rock-salt PbTe in Fm-3m, using the r2SCAN-rVV10 relaxed structure; DD-RSH-CAM (remark: without spin–orbit coupling, which may invert its bands); calculated band gap E<sub>g</sub> 0.93 eV [expt.: band gap 0.31 eV (direct)]
BaPm2PtO5 in P4/mbm; DFT-r2SCAN; m* of holes parallel to the (001) plane 5.0 m_0; m<sub>h</sub>* along c 1.2 m_0